Computed values

* CsRbHg (R3m): r2SCAN total magnetic moment per atom 0.00 μB/atom
* monoclinic Bi₄Ti₇ (C2/m, No. 12): r2SCAN total magnetic moment per atom 0.00 μB/atom